DFT results

compound  space group  case  functional  remark  result
chalcopyrite AIS  I-42d, tetragonal  sulfur-site vacancy (V<sub>S</sub>), Δμ at the growth limit of lowest defect ΔH<sub>f</sub>  r2SCAN with HSE06 band edges  further charges may be stable  defect formation enthalpy with the Fermi energy at midgap 1.48 eV
BiTl<sub>2</sub>Cs  Pmmn, orthorhombic  -  r2SCAN+rVV10  -  ε″ (interband, 0.5 eV) 11; ε″ (interband, 0.75 eV) 6.6; ε″ (interband, 1 eV) 18; ε″ (interband, 1.25 eV) 21; ε″ (interband, 1.5 eV) 22; ε″ (interband, 2 eV) 16
15R-carborundum  -  conduction electrons  HSE06 + spin-orbit coupling  -  max. power factor/τ (T = 300 K) 8.5 ×10¹⁰ W/(m K² s); max. power factor/τ (T = 600 K) 23 ×10¹⁰ W/(m K² s); max. power factor/τ (T = 900 K) 40 ×10¹⁰ W/(m K² s)
Na4Np3TiS8  R-3m  -  DFT (r2SCAN)  -  atomic volume 23 Å³/atom
Ga<sub>4</sub>Zn<sub>6</sub>Sr  P-6m2, hexagonal  -  DFT (r2SCAN)  -  zz component of the Sr electric-field-gradient tensor in its principal axis system -2.18 ×10²¹ V/m²; η<sub>Q</sub>(Sr) 0.00; Sr NQCC (absolute value) 16.1 MHz; position of the highest-frequency peak in the strontium NQR spectrum 2.68 MHz
MnRb<sub>3</sub>O<sub>4</sub>  I-42m, tetragonal  P = 1 GPa  DFT (r2SCAN)  -  highest spin magnetic moment among all atomic sites 1.694 Bohr magnetons
Sc<sub>2</sub>Te  C2/m, monoclinic  -  r2SCAN+rVV10  -  average QTAIM atomic volume of Sc 18.7 Å^3; average QTAIM atomic volume of Te 41.3 Å^3
CaGeSe2  Pm  -  r2SCAN+rVV10  -  compression modulus 43 GPa
Mo<sub>2</sub>ZnO<sub>7</sub>  P2<sub>1</sub>, monoclinic  lithium dopant on a zinc site (Li<sub>Zn</sub>), Δμ at the growth limit of lowest defect ΔH<sub>f</sub>  r2SCAN with HSE06 band edges  -  defect formation enthalpy with the Fermi energy at midgap 0.80 eV
rubidium dimolybdate (Rb<sub>2</sub>Mo<sub>2</sub>O<sub>7</sub>)  Ama2, orthorhombic  -  DFT (r2SCAN)  -  shortest Mo–O distance 1.72 Å; shortest Rb–O distance 2.84 Å
ScLaCa<sub>2</sub>S<sub>4</sub>  P2/m, monoclinic  -  DFT (r2SCAN)  -  Sc NQCC (absolute value) 2.15 MHz; position of the highest-frequency peak in the scandium NQR spectrum 0.447 MHz
RhInZnO<sub>4</sub>  Imma, orthorhombic  -  DFT (r2SCAN)  -  shear modulus μ 58.2 GPa; elastic modulus (E) 157 GPa; ν 0.35; D<sub>calc</sub> 6.96 g/cm^3; K 173 GPa; elastic anisotropy index Aᵁ 0.11
TaClF<sub>8</sub>  Pcca, orthorhombic  -  hybrid DFT (HSE06)  -  theoretical minimum direct band gap 5.61 eV; theoretical SOC-corrected band gap 5.61 eV; theoretical smallest same-k valence-to-conduction gap with SOC 5.61 eV
niobium diphosphide (NbP<sub>2</sub>)  C2/m, monoclinic  (010) in-plane biaxial strain of -2%  hybrid DFT (HSE06)  -  atomic volume 15 Å³/atom
AlNa<sub>3</sub>As<sub>2</sub>  Ibam, orthorhombic  -  DFT (r2SCAN)  -  magnetization M 0.0 μ_B/atom
IrTi<sub>6</sub>Se<sub>2</sub>  P-62m, hexagonal  -  DFT (r2SCAN)  -  shortest Ti–Ir distance 2.50 Å; shortest Ti–Se distance 2.63 Å
W<sub>2</sub>Ag<sub>3</sub>Na<sub>3</sub>O<sub>6</sub>F<sub>6</sub>  R-3, rhombohedral  niobium dopant on a tungsten site (Nb<sub>W</sub>)  r2SCAN with HSE06 band edges  further charges may be stable  E<sub>ZPL</sub> (electron capture, initial charge 0) 2.69 eV; reorganisation energy λ for electron capture by a centre of charge 0 0.68 eV; mean energy of the phonons coupled to electron capture by a center of charge 0 66 meV; classical energy barrier to non-radiative electron capture by the defect in charge state 0 1.47 eV; PL peak position for radiative electron capture by the 0 charge state 2.01 eV; spectral width of the emission at T = 300 K (e⁻ capture, initial q = 0) 0.54 eV
Ba2SrPbPt2O6  Cm  -  DFT (PBEsol)  -  atomic volume 16 Å³/atom
Ni<sub>3</sub>Fe<sub>2</sub>La  P6/mmm, hexagonal  -  DFT (r2SCAN)  -  ħω_p (intraband, unscreened) 3.67 eV; minimum unscreened plasma energy over polarizations 3.20 eV; lowest-energy plasmon 8.32 eV; localized surface plasmon resonance quality factor −ε<sub>1</sub>/ε<sub>2</sub> at 633 nm 0.11; total solar absorptance of an opaque surface 38 %; VLT (10 nm film) 19 %
HfRhSi2  Pnma  -  DFT (r2SCAN)  -  Hf 5d partial density of states at the Fermi level per eV per Hf atom 0.81; Rh 4d partial density of states at the Fermi level per eV per Rh atom 0.34; Si 3p partial density of states at the Fermi level per eV per Si atom 0.15
Ge<sub>2</sub>TeSe  R-3m, rhombohedral  -  G0W0@HSE06 with spin-orbit coupling  -  signed inversion gap at the G0W0 level (negative when bands are inverted) 0.37 eV; G₀W₀ margin of the topological class 0.37 eV; lasting inversion energy from one-shot GW 0.37 eV
KBBr<sub>3</sub>  P2<sub>1</sub>/c, monoclinic  -  r2SCAN + spin-orbit coupling  -  r2SCAN E<sub>g</sub> w/ SOC 4.79 eV
BaLaAu10  Pmmm  -  DFT (r2SCAN)  -  ΔE<sub>f</sub> -0.5 eV atom⁻¹
Tb(SeO3)Cl  Pnma  -  DFT (r2SCAN)  -  average partial charge on terbium by Bader partitioning 2.27 e; average partial charge on selenium by Bader partitioning 2.14 e; average partial charge on chlorine by Bader partitioning -0.77 e; average partial charge on oxygen by Bader partitioning -1.21 e
Ru<sub>2</sub>YLaSi<sub>2</sub>  P4mm, tetragonal  -  DFT (r2SCAN)  -  Fermi-level density of states 0.74 per eV per atom
Ni<sub>2</sub>CdTeO<sub>6</sub>  R3, rhombohedral  -  r2SCAN+U  -  average QTAIM atomic volume of Cd 13.8 Å^3; average QTAIM atomic volume of Ni 9.1 Å^3; average QTAIM atomic volume of Te 8.9 Å^3; average QTAIM atomic volume of O 12.0 Å^3
C<sub>12</sub>H<sub>7</sub>F<sub>4</sub>I<sub>2</sub>NO  P-1, triclinic  -  r2SCAN+rVV10  -  average partial charge on carbon by Bader partitioning 0.25 e; average partial charge on hydrogen by Bader partitioning 0.09 e; average partial charge on oxygen by Bader partitioning -0.66 e; average partial charge on nitrogen by Bader partitioning -0.74 e; average partial charge on iodine by Bader partitioning 0.26 e; average partial charge on fluorine by Bader partitioning -0.68 e
diiron silicide (Fe<sub>2</sub>Si)  P-3m1, trigonal  aluminum dopant on an iron site (Al<sub>Fe</sub>) (next to 3 Fe and 5 Si), 1 of 24 replaced  hybrid DFT (HSE06)  -  density of electronic states g(E) within roughly 0.4 eV on either side of the Fermi level 0.329 states/eV per atom; spin polarization ratio near the Fermi energy -28.47 %; total spin moment m<sub>s</sub> of the cell 52.02 Bohr magnetons; highest spin magnetic moment among all atomic sites 3.012 Bohr magnetons
Zn<sub>2</sub>Ag<sub>2</sub>MgBa  P-3m1, trigonal  -  DFT (r2SCAN)  -  wavelength of the dip in reflectivity 460 nm; reflectance at the local minimum of the reflection spectrum 50 %
Cu<sub>4</sub>V  C2/m, monoclinic  -  hybrid DFT (HSE06)  not the ground state  magnetization M 0.0 μ_B/atom
Sc<sub>6</sub>GeAs<sub>3</sub>P<sub>2</sub>  C2/m, monoclinic  -  DFT (r2SCAN)  -  average QTAIM atomic volume of Sc 11.0 Å^3; average QTAIM atomic volume of Ge 29.6 Å^3; average QTAIM atomic volume of As 29.4 Å^3; average QTAIM atomic volume of P 28.1 Å^3
AlGaI<sub>4</sub>  P2<sub>1</sub>2<sub>1</sub>2<sub>1</sub>, orthorhombic  -  DFT (r2SCAN)  -  compression modulus 5 GPa